Calculated properties

With DFT-r2SCAN, we obtain for AsLi3S3Te (space group R3m) a ΔHf of -0.85 eV per atom.

With DFT-PBEsol, we obtain for Fr2AsOF5 (space group I4mm) (at 1.5 GPa) an average electron effective mass of 0.75 mₑ.

Calculations on the (10-10) face of GeHf2Mn3 (space group P63/mmc) (d_slab = 8.5 Å) with DFT-HSE06 (remark: doubtful: it includes the strain energy of another functional's geometry) yield a surface energy of 1.87 J/m^2.

Calculations on AgBa6Pd2 (space group P-31m) with DFT-r2SCAN yield a reflectance dip wavelength of 420 nm and a minimum reflectance of the dip of 29 %.

Calculations on Pd5AuAgIn5 (space group Cm) (-1% biaxial strain in the (100) plane) with DFT-PBEsol yield an electronic density of states near the Fermi level (within about 0.4 eV) of 0.374 states/eV per atom, a strain-induced change in total energy of 2.673 meV per atom and a mean in-plane normal stress in the tension-positive convention of -2.036 GPa.

Calculations on zinc-blende CuCl (space group F-43m) with DFT-HSE06 yield a bulk modulus B0 of 46 GPa. When it is measured, the bulk modulus is 39.3 GPa (sphalerite).

Calculations on Cl2MgO2Pb2 (space group C2/m) with r²SCAN+rVV10 yield a magnitude of the Cl quadrupole coupling constant of 2.93 MHz and a frequency of the uppermost Cl NQR line of 1.62 MHz.

Calculations on AgMg2Pd5 (space group I4/mmm) with DFT-r2SCAN yield a mean Bader atomic volume of magnesium of 5.5 Å^3, a mean Bader atomic volume of palladium of 19.1 Å^3 and a mean Bader atomic volume of silver of 17.6 Å^3.

Calculations on K3NpS6Sn2 (space group C2/m) with r²SCAN+rVV10 yield a N(EF) with SOC of 0.28 per eV per atom.

With DFT-HSE06, we obtain for the (001) surface of MgGeAs2 (space group I-42d) (ending in half a plane of As over MgGe, from the bulk band edges) a surface electron affinity χ of 3.97 eV.

With DFT-r2SCAN, we obtain for the (10-10) surface of ScMn6Sn6 (space group P6/mmm) (ending in 2 Sn over 4 Mn) a work function Φ of 4.40 eV.

With DFT-r2SCAN, we obtain for the (001) face of CuFNbO3 (space group P-1) (outermost layer O, subsurface F, from the bulk band edges) a valence band maximum below the vacuum level of 8.29 eV.

With PET-OMAD-S (machine-learned potential), we obtain for AsCu3Se4 (space group I-42m) a lowest optical-branch frequency at the BZ center (negative for an imaginary mode) of 57.96 cm⁻¹.

Calculations on AlSn3Sr (space group C2/m) with DFT-r2SCAN yield a Sr 4d partial density of states at the Fermi level per eV per Sr atom of 0.23, an Al 3p partial density of states at the Fermi level per eV per Al atom of 0.27, a Sn 5s partial density of states at the Fermi level per eV per Sn atom of 0.058 and a Sn 5p partial density of states at the Fermi level per eV per Sn atom of 0.35.

Calculations on P-4m2 AlInAs2(100) [zincblende (110)] on I-42m Cu2CdGeTe4(001) with r²SCAN+rVV10 yield a work per unit area to separate the interface into two free surfaces of 0.47 J/m^2, a shortest distance across the interface of 2.33 Å and an interface dipole (ID) of -0.10 eV.

With r²SCAN+rVV10, we obtain for Mn2PS6 (space group P-31m) a vibrational free energy at 50 K of 50 meV per atom, a vibrational free energy at 100 K of 48 meV per atom, a vibrational free energy at 200 K of 39 meV per atom, a vibrational free energy at 298 K of 20 meV per atom, a vibrational free energy at 600 K of -77 meV per atom and a vibrational free energy at 1000 K of -264 meV per atom.

With r²SCAN+rVV10, we obtain for BPSi2 (space group P2221) a shear modulus μ of 99 GPa and a Young's modulus (Y) of 234 GPa.

With DFT-r2SCAN, we obtain for the (010) face of Ag2Al3Cu7 (space group Imm2) (d_slab = 16.6 Å) a surface energy of 1.81 J/m^2.

Calculations on Ga7InN8 (space group Cm) with DFT-r2SCAN (remark: signs depend on the cell's orientation) yield a linear electro-optic coefficient r11 of 0.75 pm/V, a linear electro-optic coefficient r21 of -0.48 pm/V, a linear electro-optic coefficient r31 of -0.47 pm/V, a linear electro-optic coefficient r62 of -0.19 pm/V, a linear electro-optic coefficient r53 of -0.19 pm/V and a linear electro-optic coefficient r42 of 0.11 pm/V.

With DFT (LDA), we obtain for KSr2SbO (space group P4/mmm) a hole effective mass mh* harmonically averaged over directions of 0.236 mₑ.

With r²SCAN + SOC, we obtain for C14H14O2Se2 (space group P-1) a spin-splitting energy ΔE (VB) of 0.00 meV, an α (VB spin splitting) of 0.00 eV Å, a CB spin splitting of 0.00 meV and a conduction band spin splitting parameter αc of 0.00 eV Å.

With DFT-r2SCAN, we obtain for Al2WZn (space group I-4m2) a density of 8.68 g/cm³, an E_hull (compound itself excluded from the hull) of 34 meV per atom, a cohesive energy of 4.28 eV per atom and a DOS at the Fermi level of 0.10 per eV per atom.

Calculations on BiGaGe2 (space group I-42d) with r²SCAN+rVV10 yield an interband contribution to ε2 at 0.5 eV of 2.3, an interband contribution to ε2 at 0.75 eV of 7.3, an interband contribution to ε2 at 1 eV of 27, an interband contribution to ε2 at 1.25 eV of 26, an interband contribution to ε2 at 1.5 eV of 21 and an interband contribution to ε2 at 2 eV of 14.

With r²SCAN+rVV10, we obtain for cubic Rb2S a frequency of the highest phonon mode of 212 cm⁻¹, a highest Γ-point LO phonon wavenumber of 212 cm⁻¹, a mean phonon frequency of 100 cm⁻¹, an equivalent Debye temperature for the first phonon frequency moment of 192 K, a maximum phonon gap of 45 cm⁻¹ and a ZPE of 18.6 meV per atom.